DFT results

Compound, Space group, Theory, Result
LaPdSi, P63/mmc, LAK, unit cell volume (6 atoms) 140.5 Å³
Y4Mg4Co7Ir, Cmm2, GGA-PBEsol, unit cell volume 573.1 Å³; number of formula units Z 2
Hf6BSn2, P-62m, PET-OMat-S (machine-learned potential), unit cell volume (Z = 1) 181.9 Å³; volume per atom 20.21 Å³
Hf2Ir2BiSb, P-4m2, HSE, volume of the conventional unit cell 127.5 Å³; number of atoms in the cell 6